First-principles data

Task: estimate the r2SCAN result for a Pd₁₃B₂(102̄) slab (space group No. 2).
Answer: specific surface energy 1.73 J/m²

Task: estimate the PET-MAD-S 1.6+D3(BJ) (machine-learned potential) result for an Al₂BP₂As(100) slab (space group No. 119) (9.1-Å-thick slab).
Answer: specific surface energy 1.04 J/m²

Q: What does WC give for an IrPdGe(100) slab (space group No. 129) (7.7-Å-thick slab) (remark: doubtful: it includes the strain energy of another functional's geometry)?
A: The specific surface energy is 1.63 J/m².

Task: estimate the r2SCAN result for a Ni₅Ge(110) slab (space group No. 67) (8.1-Å-thick slab).
Answer: specific surface energy 1.80 J/m²

Task: estimate the r2SCAN result for a SmAc₃Be₄O₁₀(101) slab (space group No. 1).
Answer: specific surface energy 1.22 J/m²

Q: What does PBEsol give for a K₂SnBr₄(100) slab (space group No. 12) (12.4-Å-thick slab)?
A: The specific surface energy is 0.12 J/m².

Q: What does HSE06 give for a Nb₂MnPd(110) slab (space group No. 123) (6.1-Å-thick slab) (remark: doubtful: it includes the strain energy of another functional's geometry)?
A: The specific surface energy is 2.27 J/m².

Task: estimate the r2SCAN result for a Ru₇IrB₁₆(110) slab (space group No. 44).
Answer: specific surface energy 1.96 J/m²

Task: estimate the r2SCAN result for a Nb₃Ni₂Si(113) slab (space group No. 63) (ISPIN = 1).
Answer: specific surface energy 2.11 J/m²

Q: What does r2SCAN give for the (331) surface of ZrPtGe (space group F-43m) (remark: may be polar)?
A: The specific surface energy is 2.06 J/m².

Task: estimate the r2SCAN+U result for a Ni₃(AsO₄)₂(130) slab (space group No. 64).
Answer: specific surface energy 1.19 J/m²

Q: What does r2SCAN give for the (31-3) surface of CaZn3O4 (space group Cm)?
A: The specific surface energy is 0.83 J/m².

Task: estimate the r2SCAN result for an ordered Mg₀.₇₅Cd₀.₂₅S(100) slab (space group No. 31).
Answer: specific surface energy 0.60 J/m²

Q: What does MS-B86bl give for a Pb₂CdSe₂Te(010) slab (space group No. 71) (12.1-Å-thick slab) (remark: doubtful: it includes the strain energy of another functional's geometry)?
A: The specific surface energy is 0.07 J/m².

Q: What does r2SCAN give for a La₆Gd₂O₁₁(0001) slab (space group No. 194)?
A: The specific surface energy is 0.55 J/m².

Q: What does r2SCAN give for the (110) surface of Ca2AgSi3 (space group Fmmm)?
A: The specific surface energy is 1.00 J/m².